Computed values

* SrAg2InSe4 (space group No. 121): r2SCAN+rVV10 bulk modulus B 50 GPa